Computed values

r²SCAN run on rhombohedral β-copper(I) thiocyanate (remark: signs depend on the cell's orientation) finished: piezoelectric strain coefficient d15 = 3.2 pC/N, piezoelectric strain coefficient d22 = 2.0 pC/N, piezoelectric strain coefficient d31 = -0.4 pC/N, piezoelectric strain coefficient d33 = -0.2 pC/N
r²SCAN run on Bi6SbO12 (R-3) finished: atomic volume = 15.3 Å^3/atom